Hf4BiSbP2 [P-6m2, #187] by r²SCAN -> volume of the unit cell 167.1 Å³, number of atoms in the cell 8, volume per atom 20.89 Å³
antifluorite Mg2Ge [Fm-3m, #225] by HSE06+D3 -> volume of the unit cell 246.1 Å³, number of formula units Z 4
Sc3Pt4In [Pmma, #51] by r²SCAN -> unit cell volume 282.6 Å³, number of formula units Z 2
Ag2SeTe [R-3m, #166] by PBE+D3 -> unit cell volume (hexagonal axes) 266.4 Å³, number of formula units Z 3
ordered Si0.5Ge0.5 [P-3m1, #164] by revPBE -> unit cell volume 269.4 Å³, number of atoms in the cell 12
Ruddlesden–Popper Li2SrNb2O7 [Cmcm, #63] by PBEsol -> cell volume (48 atoms) 558.7 Å³
Tl2TiF6 [P-3m1] by AM05 -> unit-cell volume 149.8 Å³, number of atoms in the cell 9
WTe2 [Pmn21, #31] by rVV10 -> cell volume 324.5 Å³, number of atoms in the cell 12, volume per atom 27.04 Å³
Rb2TiWN4 [I-4, #82] by PBEsol -> unit cell volume (16 atoms) 292.9 Å³
BiSbTe3 [Immm, #71] by MACE-MPA-0 (machine-learned potential) (remark: doubtful: it relaxed to a cell whose proportions differ from the given one's by over 8%) -> conventional cell volume 670.1 Å³, number of formula units Z 4, volume per atom 33.50 Å³
zinc-blende CdSe by PBEsol -> unit cell volume (8 atoms) 225.9 Å³
Heusler LuCu2In by PET-OMAD-S (machine-learned potential) -> cell volume V 271.1 Å³, number of atoms in the cell 16
HfPtAl [P-62m, #189] by MACE-MPA-0 (machine-learned potential) -> unit cell volume (Z = 3) 158.2 Å³
Co3NiCu8 [P-3m1, #164] by BEEF-vdW -> cell volume V 142.0 Å³, number of atoms in the cell 12
VCo2Pt6 [C2/m, #12] by r²SCAN -> volume of the unit cell (Z = 2) 256.1 Å³
Ca3VO4 [P2/c, #13] by HISS -> conventional cell volume 202.2 Å³, number of atoms in the cell 16